Computed values

At the r²SCAN level, Sc4Au3Al (R-3m) shows an imaginary part of the interband dielectric function at 0.5 eV of 63, an imaginary part of the interband dielectric function at 0.75 eV of 41, an imaginary part of the interband dielectric function at 1 eV of 23, an imaginary part of the interband dielectric function at 1.25 eV of 17, an imaginary part of the interband dielectric function at 1.5 eV of 14 and an imaginary part of the interband dielectric function at 2 eV of 14.
According to r²SCAN, V2Rh9Zn (P4/mmm) has an imaginary part of the interband dielectric function at 3 eV of 20 and an imaginary part of the interband dielectric function at 5 eV of 5.8.
According to r²SCAN, Zr2Mn (P-3m1) has an imaginary part of the interband dielectric function at 0.5 eV of 102, an imaginary part of the interband dielectric function at 0.75 eV of 71, an imaginary part of the interband dielectric function at 1 eV of 53, an imaginary part of the interband dielectric function at 1.25 eV of 46, an imaginary part of the interband dielectric function at 1.5 eV of 32 and an imaginary part of the interband dielectric function at 2 eV of 21.
According to r²SCAN, Sc5Rh4Si6 (Immm) has an imaginary part of the interband dielectric function at 3 eV of 15 and an imaginary part of the interband dielectric function at 5 eV of 8.2.
According to r²SCAN, BaNi2Ge2 (C2/m) has an imaginary part of the interband dielectric function at 0.5 eV of 21, an imaginary part of the interband dielectric function at 0.75 eV of 18, an imaginary part of the interband dielectric function at 1 eV of 19, an imaginary part of the interband dielectric function at 1.25 eV of 29, an imaginary part of the interband dielectric function at 1.5 eV of 22 and an imaginary part of the interband dielectric function at 2 eV of 13.
According to r²SCAN, KAu4In6 (P-6m2) has an imaginary part of the interband dielectric function at 0.5 eV of 133, an imaginary part of the interband dielectric function at 0.75 eV of 108, an imaginary part of the interband dielectric function at 1 eV of 72, an imaginary part of the interband dielectric function at 1.25 eV of 40, an imaginary part of the interband dielectric function at 1.5 eV of 23 and an imaginary part of the interband dielectric function at 2 eV of 17.
According to r²SCAN, MgHfZr2 (R-3m) has an imaginary part of the interband dielectric function at 3 eV of 13 and an imaginary part of the interband dielectric function at 5 eV of 6.7.
At the r²SCAN level, Ba2Au3Zn4Ga (P-4m2) shows an imaginary part of the interband dielectric function at 0.5 eV of 79, an imaginary part of the interband dielectric function at 0.75 eV of 45, an imaginary part of the interband dielectric function at 1 eV of 35, an imaginary part of the interband dielectric function at 1.25 eV of 31, an imaginary part of the interband dielectric function at 1.5 eV of 29 and an imaginary part of the interband dielectric function at 2 eV of 17.